## Sc$_3$Pd$_4$Sn [Im-3m]
derived from VASP (r²SCAN) and from the RPA on formation and cohesion (on r²SCAN's orbitals) results
formation energy difference (RPA − DFT): -0.022 eV/atom

## Ta$_2$VRu [Fm-3m]
derived from VASP (r²SCAN) and from the RPA on formation and cohesion (on r²SCAN's orbitals) results
formation energy difference (RPA − DFT): 0.07 eV/atom